Computed values

| Formula | Symmetry | Functional | Undoped conductivity over relaxation time (300 K) [×10¹⁸ per Ω m s] | Undoped conductivity over relaxation time (600 K) [×10¹⁸ per Ω m s] | Undoped conductivity over relaxation time (900 K) [×10¹⁸ per Ω m s] |
|---|---|---|---|---|---|
| InSnSbSe | R3m | HSE06 + spin-orbit coupling | 12 | 14 | 16 |